Computed values

Compound; Symmetry; Method; Result
K2TiSi3O9; P63/m; r²SCAN+SOC; "spin splitting of the valence band 0.00 meV; valence-band spin-splitting strength α_v 0.00 eV Å; SOC-induced conduction-band spin splitting 0.00 meV; SOC-induced spin-splitting parameter α (conduction band) 0.00 eV Å"
LiNbI6; No. 12; r²SCAN+SOC; "spin splitting of the valence band 0.00 meV; valence-band spin-splitting strength α_v 0.00 eV Å; SOC-induced conduction-band spin splitting 0.00 meV; SOC-induced spin-splitting parameter α (conduction band) 0.00 eV Å"
SbBO3; No. 15; r²SCAN+SOC; "spin splitting of the valence band 0.00 meV; valence-band spin-splitting strength α_v 0.00 eV Å; SOC-induced conduction-band spin splitting 0.00 meV; SOC-induced spin-splitting parameter α (conduction band) 0.00 eV Å"
Au4Br3Cl; No. 35; r²SCAN+SOC; "spin splitting of the valence band 0.00 meV; SOC-induced conduction-band spin splitting 0.00 meV; SOC-induced spin-splitting parameter α (conduction band) 0.13 eV Å"